crystal	space group	system	method	Seebeck coefficient at room temperature and a carrier concentration of 1e+18 cm⁻³ [μV K⁻¹]	Seebeck coefficient at room temperature and a carrier concentration of 1e+19 cm⁻³ [μV K⁻¹]	Seebeck coefficient at room temperature and a carrier concentration of 1e+20 cm⁻³ [μV K⁻¹]	Seebeck coefficient at room temperature and a carrier concentration of 1e+21 cm⁻³ [μV K⁻¹]
Ba$_2$MgP$_2$	Cmc2$_1$	holes	r2SCAN with spin–orbit coupling	470	277	121	58
SiAsS	P$\bar{1}$	electrons	r2SCAN with spin–orbit coupling	-532	-335	-152	-40